## orthorhombic Zr<sub>6</sub>CuC<sub>4</sub> in No. 63
DFT-r2SCAN results
average interband contribution to Im(ε) in the 800–2500 nm range: 31